Crystal	Symmetry	Theory	Net magnetic moment [μB/atom]
AlGe2Si2As	P3m1	r²SCAN+rVV10	0.0